When Cs3TlAs4F16 in P1 is calculated with r2SCAN, the volume of the unit cell is 484.6 Å³ and the number of formula units Z is 1.